{"compound": "Ga2Al4N3As3", "space_group": "Pmm2, orthorhombic", "method": "DFT-r2SCAN", "unit cell volume (Z = 1) [Å³]": 188.2, "volume per atom [Å³]": 15.68}
{"compound": "TiAs", "space_group": "P63/mmc", "method": "PET-MAD-S 1.6 (machine-learned potential)", "unit cell volume (Z = 4) [Å³]": 138.4}
{"compound": "Cu(HSO4)2", "space_group": "P21/c, monoclinic", "method": "r²SCAN+U", "unit cell volume (Z = 2) [Å³]": 297.4, "volume per atom [Å³]": 11.44}
{"compound": "TiHf2ZrSi4", "space_group": "Pmmm, orthorhombic", "method": "PET-OMat-S (machine-learned potential)", "unit cell volume [Å³]": 137.7, "number of formula units Z": 1, "volume per atom [Å³]": 17.22}